When L12 FeNi3 in Pm-3m, No. 221 is calculated with r2SCAN, the net moment is 1.3 μB per atom. In experiments on it, the saturation moment per atom is 1.2 μB (Cu3Au type, ordered, approximate).

When NaLiHg2Cl6 in Pmc21 is calculated with r2SCAN+rVV10, the net moment is 0.0 μB per atom.

When boron monophosphide (BP) in I-43d, No. 220 is calculated with HSE06, the net moment is 0.0 μB per atom.

We ran r2SCAN on Ti4MoCu in P4/mmm, No. 123 (remark: the magnetic order is undecided) and found that its net moment is 0.2 μB per atom.

We ran r2SCAN on Cs2BiReO6 in C2/c, No. 15 and found that its net moment is 0.0 μB per atom.

When InSn7 in P-43m is calculated with r2SCAN, the net moment is 0.0 μB per atom.

We ran r2SCAN on Li5CuN2 in P6/mmm, No. 191 and found that its net moment is 0.0 μB per atom.

When V2O5 in P4/n is calculated with PBE0, the net moment is 0.0 μB per atom.